Q: What does r2SCAN meta-GGA give for strontium tin oxide (Imma)?
A: The unit cell volume is 266.7 Å³ and the number of formula units Z is 4.

Task: estimate the r2SCAN meta-GGA result for the hafnium zirconium carbide HfZr4C4 (P-1).
Answer: volume of the conventional unit cell (Z = 2) 260.5 Å³

Q: What does r2SCAN+rVV10 give for the Ni-In-Cu compound NiInCu2 (I-4m2)?
A: The unit-cell volume (Z = 2) is 105.3 Å³ and the volume per atom is 13.16 Å³.

Q: What does r2SCAN meta-GGA give for the scandium titanium arsenide Sc2Ti2As3 (I213)?
A: The unit-cell volume (Z = 4) is 493.4 Å³ and the volume per atom is 17.62 Å³.

Task: estimate the DFT (PBEsol) result for In5As2Sb3 (R3m).
Answer: conventional cell volume (hexagonal axes) 958.6 Å³ and number of formula units Z 3

Q: What does r2SCAN meta-GGA give for Ba3Mo2O5I2 (I4/mmm)?
A: The conventional cell volume is 508.6 Å³, the number of formula units Z is 2 and the volume per atom is 21.19 Å³.

Task: estimate the r2SCAN meta-GGA result for Ag3As (Pmmn).
Answer: cell volume 142.3 Å³ and number of formula units Z 2

Task: estimate the DFT (PBE) result for stishovite (silicon dioxide).
Answer: unit cell volume 48.23 Å³ and number of formula units Z 2

Q: What does DFT (PBEsol) give for the Ti-Nb-Al compound TiNb3Al8 (Cm)?
A: The unit cell volume (Z = 2) is 379.8 Å³.

Task: estimate the DFT-LDA result for cubic lead hafnium oxide (Pm-3m).
Answer: conventional cell volume 67.10 Å³, number of atoms in the cell 5 and volume per atom 13.42 Å³

Q: What does r2SCAN+U give for the lithium magnesium fluoride Li2MgF4 (C2/m)?
A: The unit-cell volume (28 atoms) is 274.7 Å³ and the volume per atom is 9.810 Å³.

Q: What does MACE-MPA-0 (machine-learned potential) give for triiron aluminide (Pm-3n)?
A: The volume of the unit cell is 97.16 Å³ and the number of atoms in the cell is 8.

Q: What does r2SCAN meta-GGA give for lithium monouranate (Pnma)?
A: The unit-cell volume (28 atoms) is 325.6 Å³.

Q: What does RPBE give for CsInMoWO8 (P3m1)?
A: The conventional cell volume is 280.1 Å³ and the number of atoms in the cell is 12.

Q: What does PET-OMat-S (machine-learned potential) give for Y2AuMg (Fm-3m)?
A: The unit-cell volume is 398.0 Å³ and the number of atoms in the cell is 16.

Task: estimate the r2SCAN meta-GGA result for GeSi3 (P-4m2).
Answer: cell volume V 82.73 Å³ and number of formula units Z 1

Task: estimate the PET-OMat-S+D3(BJ) (machine-learned potential) result for aluminium nitride (P-6m2).
Answer: unit cell volume (2 atoms) 17.38 Å³ and volume per atom 8.689 Å³

Task: estimate the SevenNet-l3i5 (machine-learned potential) result for the zinc vanadium sulfide Zn2VS4 (I-4).
Answer: cell volume V 301.0 Å³ and number of atoms in the cell 14

Q: What does r2SCAN meta-GGA give for rock-salt tungsten mononitride?
A: The volume of the conventional unit cell is 81.89 Å³ and the number of atoms in the cell is 8.

Q: What does PET-OMat-S (machine-learned potential) give for Pt3Ni3Ge2Si (Pm)?
A: The unit cell volume is 124.2 Å³ and the number of formula units Z is 1.

Task: estimate the MACE-MPA-0 (machine-learned potential) result for HfTa2O6 (P-3m1) (remark: doubtful: it relaxed to a cell whose proportions differ from the given one's by over 8%).
Answer: cell volume V 95.24 Å³, number of atoms in the cell 9 and volume per atom 10.58 Å³

Task: estimate the PET-MAD-S 1.6+D3(BJ) (machine-learned potential) result for Cd3HgS2Se2 (R3m).
Answer: conventional cell volume (hexagonal axes) 643.5 Å³ and number of formula units Z 3

Q: What does HSE06 hybrid DFT give for SrPdCuZn (R3m)?
A: The volume of the conventional unit cell (hexagonal axes, 12 atoms) is 264.2 Å³ and the volume per atom is 22.01 Å³.

Q: What does DFT (PBEsol) give for the tantalum aluminum boride TaAlB (Cmcm) (remark: doubtful: it relaxed to a cell whose proportions differ from the given one's by over 8%)?
A: The unit cell volume is 148.3 Å³ and the number of formula units Z is 4.